First-principles data

LaCoP (I41md), +0.8% biaxial strain in the (001) plane
functional: PET-OMat-S (machine-learned potential)
lowest optical phonon frequency at Γ (imaginary shown as negative): 82.82 cm^-1